## Pa4Tl11LiF32 (011) [P1]
r²SCAN results
surface energy γ: 0.13 J/m²

## Li3FeSi2O7 [P21], (10-2) surface
r²SCAN results
surface energy γ: 0.78 J/m²

## Cd2Mg2Te3Se (210) [C2]
r2SCAN+rVV10 results
surface energy γ: 0.45 J/m²

## GaAgMg (210) [Pnma]
r²SCAN results
surface energy γ: 0.74 J/m²